DFT results

V_O in Au2O(SeO3)2 [Pba2] (site at 0 0 0.69, multiplicity 2, Wyckoff letter a) was studied in r2SCAN+rVV10 with HSE06 band edges, where its transition level above valence band (0/-1) equals 2.29 eV and its transition level below conduction band (0/-1) equals 0.71 eV.

Within r2SCAN+rVV10, YInTeSe [R3m] (remark: without LO-TO splitting) is found to have a top optical phonon of 182 cm⁻¹.

Within r2SCAN, Ta3Ru5 [Cmmm] is found to have a nearest neighbours (Ta–Ru) of 2.58 Å and a nearest neighbours (Ru–Ru) of 2.71 Å.

Within r2SCAN+rVV10, CaLaCo [C2/m] is found to have an electrons per atom (filled shells, La 5d) of 2.6, a band centre from the Fermi level (filled shells, La 5d) of -1.34 eV, an electrons per atom (filled shells, La 4f) of 0.1, a band centre from the Fermi level (filled shells, La 4f) of -1.37 eV, an electrons per atom (filled shells, Co 3d) of 7.9 and a band centre from the Fermi level (filled shells, Co 3d) of -2.20 eV.

Within r2SCAN, the (110) surface of Cu2MnGeS4 [Pmn21] (ending in MnS over CuS) is found to have a moment within spheres of topmost atoms (Mn) of 4.12 μB.

Within r2SCAN, In3GaSn3 [P-1] is found to have a field gradient Vzz (Ga) of -4.14 ×10²¹ V/m², a field gradient's asymmetry (Ga) of 0.34, a quadrupole coupling size (Ga) of 17.1 MHz and a highest NQR line (Ga) of 8.73 MHz.

BaTaO3 [Pm-3m] was studied in r2SCAN, where its density equals 8.88 g/cm³, its energy above competing phases equals 40 meV/atom, its cohesive energy equals 6.85 eV/atom and its states at Fermi level equals 0.23 per eV per atom.

Within r2SCAN, Mg2Si2AsP3 [C2] (evaluated at temperature T = 300 K) is found to have a median free path (heat carriers) of 190 nm, a median speed (heat carriers) of 3.6 km/s and a median lifetime (heat carriers) of 47 ps.